{"formula": "NiIr2Zn", "sg": "C2/m, no. 12", "xc": "r2SCAN", "absorption cross section per unit volume of a small sphere in water from 400 to 700 nm [μm²/μm³]": 14, "absorption cross section per unit volume of a small sphere in water from 700 to 1350 nm [μm²/μm³]": 3.3}
{"formula": "CsMnGaF6", "sg": "Imma, no. 74", "xc": "r2SCAN+U", "mean Bader effective charge Q_B of Cs [e]": 0.95, "mean Bader effective charge Q_B of Mn [e]": 1.66, "mean Bader effective charge Q_B of Ga [e]": 2.21, "mean Bader effective charge Q_B of F [e]": -0.80}